First-principles data

In2BiSbS6 (Pmn21), +0.75% biaxial strain in the (100) plane by DFT-HSE06 -> lowest optical phonon at the zone centre (negative if imaginary) 19.45 cm⁻¹
SrCaSeTe (R3m) by PET-OMat-S+D3(BJ) (machine-learned potential) -> lowest optical phonon at the zone centre (negative if imaginary) 101.2 cm⁻¹
ordered Ca$_{0.5}$Sr$_{0.5}$SbAs (Pm, no. 6) by MACE-MPA-0 (machine-learned potential) -> lowest optical phonon at the zone centre (negative if imaginary) 32.96 cm⁻¹
ordered GaTeBr$_{0.5}$I$_{0.5}$ (Cm, no. 8), at the lattice parameters of Al$_{2}$Te$_{2}$BrI by PET-OMat-S+D3(BJ) (machine-learned potential) -> lowest optical phonon at the zone centre (negative if imaginary) 31.14 cm⁻¹
MnFe$_{2}$ZnN (P4/mmm, no. 123), under biaxial strain of -1% in the (110) plane by DFT-PBEsol -> lowest optical phonon at the zone centre (negative if imaginary) 174.0 cm⁻¹
Sc2CdGa (Fm-3m) by DFT-PBEsol -> lowest optical phonon at the zone centre (negative if imaginary) 131.2 cm⁻¹
Cd4ZnSeTe4 (I-4m2), -2.25% biaxial strain in the (001) plane by PET-MAD-S 1.6 (machine-learned potential) -> lowest optical phonon at the zone centre (negative if imaginary) 29.57 cm⁻¹
Zr3AlSe (Cmcm) by PET-OMAD-S (machine-learned potential) -> lowest optical phonon at the zone centre (negative if imaginary) 67.29 cm⁻¹
MnGaGe (P4/nmm), +2.25% shear strain between [110] and [001] by DFT-r2SCAN -> lowest optical phonon at the zone centre (negative if imaginary) 92.53 cm⁻¹
MgZn2S2Se (I-4m2) by DFT (LDA) -> lowest optical phonon at the zone centre (negative if imaginary) 62.14 cm⁻¹
La$_{3}$N$_{2}$S (P$\bar{3}$m1, no. 164) by DFT-HSE06 -> lowest optical phonon at the zone centre (negative if imaginary) 80.71 cm⁻¹
Ti$_{2}$V$_{3}$C$_{4}$ (C2/m, no. 12) by GFN1-xTB (tight binding) -> lowest optical phonon at the zone centre (negative if imaginary) 166.5 cm⁻¹